Compound; Space group; Method; Result
tetragonal Zn2GeSiAs4; I-4, #82; r²SCANh; "unit-cell volume 350.1 Å³; number of atoms in the cell 16"
h-ZrRuP; P-62m, #189; LDA; "unit-cell volume (Z = 3) 133.0 Å³; volume per atom 14.77 Å³"
orthorhombic Hf4SiC2; Cmcm, #63; r²SCAN+rVV10; "unit-cell volume 428.7 Å³; number of formula units Z 4; volume per atom 15.31 Å³"
monoclinic CsKAgNbS4; C2/c, #15; r²SCAN+rVV10; "unit-cell volume 935.0 Å³; number of atoms in the cell 32"
monoclinic C18H16S2; P2_1/c, #14; rVV10; unit-cell volume (Z = 2) 701.0 Å³
zinc-blende ZnSe; F-43m; PET-MAD-S 1.6 (machine-learned potential); "unit-cell volume (Z = 4) 181.9 Å³; volume per atom 22.73 Å³"
BaCuP2; Cmcm; r2SCAN; "unit-cell volume (16 atoms) 327.8 Å³; volume per atom 20.49 Å³"
monoclinic NiPt5Cu4Ga2; C2/m, #12; MACE-MPA-0 (machine-learned potential); unit-cell volume (Z = 2) 330.7 Å³
tetragonal SrMgCoGa2; P4/mmm, #123; SOGGA; "unit-cell volume 100.4 Å³; number of atoms in the cell 5"
monoclinic KAuHfTe3; P2_1/m, #11; r2SCAN; unit-cell volume (12 atoms) 370.1 Å³
La2GeCl2; P-3m1; r²SCAN+rVV10; "unit-cell volume 144.1 Å³; number of formula units Z 1; volume per atom 28.82 Å³"
trigonal Zr3CrAl2C2; P3m1, #156; PBEsol; "unit-cell volume 123.7 Å³; number of atoms in the cell 8"